DFT results

Compound & Symmetry & Case & Theory & Result \\
\hline
Li$_{2}$BaAs$_{2}$ & I4/mmm & - & HSEsol & formation enthalpy -1.01 eV/atom \\
Os & P6$_{3}$/mmc & -1.6% (0001) biaxial strain & GGA-PBEsol & strain along the (0001) plane normal 0.731 % \\